Computed values

Compound & Space group & Functional & Remark & Result \\
\hline
BaMgZnGa$_2$ & I-4m2, #119 & r²SCAN+D3(BJ) & - & unit-cell volume (10 atoms) 232.1 Å³ \\
SiBC$_2$ & F-43m, #216 & r2SCAN meta-GGA & - & unit-cell volume (64 atoms) 976.0 Å³; volume per atom 15.25 Å³ \\
C$_{23}$H$_{16}$S & P-1, #2 & r²SCAN+rVV10 & - & unit-cell volume (80 atoms) 775.2 Å³; volume per atom 9.690 Å³ \\
WSSe & P-3m1, #164 & DFT-LDA & - & unit-cell volume 109.4 Å³; number of atoms in the cell 6 \\
Ni$_9$GaGe$_2$ & P-3m1, #164 & r2SCAN meta-GGA & - & unit-cell volume 132.5 Å³; number of formula units Z 1 \\
Fe$_3$Pt & P-4m2, #115 & SevenNet-l3i5 (machine-learned potential) & doubtful & unit-cell volume (4 atoms) 52.29 Å³; volume per atom 13.07 Å³ \\
FeV$_3$O$_9$ & C2/c, #15 & r²SCAN+U & - & unit-cell volume 797.7 Å³; number of atoms in the cell 52 \\
Cu3Au-type Pt$_3$Cd & - & r2SCAN meta-GGA & - & unit-cell volume (4 atoms) 64.16 Å³ \\
ordered LiCl$_{0.5}$Br$_{0.5}$ & Pmc2$_1$, #26 & DFT-LDA & - & unit-cell volume 171.4 Å³; number of atoms in the cell 8; volume per atom 21.43 Å³ \\
CaMgGa & P-62m, #189 & r2SCAN meta-GGA & - & unit-cell volume (9 atoms) 218.2 Å³ \\
Ta$_2$CN & P-6m2, #187 & DFT (PBEsol) & - & unit-cell volume 43.74 Å³; number of atoms in the cell 4 \\
ordered Zr$_{0.2}$Ti$_{0.8}$N & Immm, #71 & SevenNet-l3i5 (machine-learned potential) & - & unit-cell volume (20 atoms) 203.2 Å³ \\
LaAlO3 & P-1 & r2SCAN meta-GGA & - & unit-cell volume 456.6 Å³; number of formula units Z 6 \\
ordered InSe$_{0.5}$S$_{0.5}$ & P4/mmm, #123 & DFT-LDA & - & unit-cell volume (4 atoms) 90.84 Å³ \\
Sb$_8$Se$_3$S$_9$ & P-1, #2 & r²SCAN+rVV10 & - & unit-cell volume 1015 Å³; number of formula units Z 2 \\
Ta$_3$WN$_4$ & C2, #5 & r2SCAN meta-GGA & - & unit-cell volume 170.0 Å³; number of atoms in the cell 16; volume per atom 10.62 Å³ \\
Sr$_2$AlH$_4$I$_3$ & P2$_1$, #4 & r2SCAN meta-GGA & - & unit-cell volume 558.4 Å³; number of atoms in the cell 20; volume per atom 27.92 Å³ \\
ScZrCo & Cm, #8 & r2SCAN meta-GGA & - & unit-cell volume 227.5 Å³; number of atoms in the cell 12; volume per atom 18.96 Å³ \\
NaAsP2Se3S3 & #146 & r2SCAN meta-GGA & - & unit-cell volume (hexagonal axes) 750.0 Å³; number of atoms in the cell 30 \\
Sn$_3$CuO$_4$ & P4mm, #99 & rev-vdW-DF2 & - & unit-cell volume 139.8 Å³; number of atoms in the cell 8; volume per atom 17.48 Å³ \\
HfSnSe$_4$ & Cm, #8 & rev-vdW-DF2 & - & unit-cell volume (12 atoms) 318.2 Å³ \\
Ca3La6BC2Pb3 & C2/m & MACE-MPA-0 (machine-learned potential) & - & unit-cell volume (Z = 2) 841.4 Å³ \\
LiAgGa2Se4 & I-4 & DFT (PBEsol) & - & unit-cell volume 377.9 Å³; number of atoms in the cell 16 \\
monoclinic Ba$_2$BiTaO$_6$ & - & DFT (PBEsol) & - & unit-cell volume 310.3 Å³; number of atoms in the cell 20 \\
Y2Sc6N & Fm-3m & DFT (PBEsol) & - & unit-cell volume (36 atoms) 816.6 Å³ \\
MgSc2O4 & R3m & SCAN+rVV10 & - & unit-cell volume (hexagonal axes) 494.3 Å³; number of formula units Z 6; volume per atom 11.77 Å³ \\
AuVTe$_2$ & P-3m1, #164 & PET-OMat-S (machine-learned potential) & not the ground state & unit-cell volume (Z = 1) 94.69 Å³ \\
Ti$_2$GeC MAX phase & P6$_3$/mmc, #194 & r²SCAN, at 300 K with vibrations & - & unit-cell volume 107.5 Å³; number of atoms in the cell 8 \\
potassium hexafluoroarsenate & R-3, #148 & SevenNet-0 (machine-learned potential) & - & unit-cell volume (hexagonal axes, Z = 3) 365.7 Å³; volume per atom 15.24 Å³ \\
Ba$_4$CdSb$_3$O$_{12}$ & Im-3m, #229 & DFT (PBEsol) & - & unit-cell volume 581.6 Å³; number of formula units Z 2 \\
ScPt$_6$Cd & P4/mmm, #123 & HSEsol & - & unit-cell volume 123.1 Å³; number of formula units Z 1 \\
Tl$_2$SBr$_6$ & Fm-3m, #225 & optPBE-vdW & - & unit-cell volume 1129 Å³; number of formula units Z 4 \\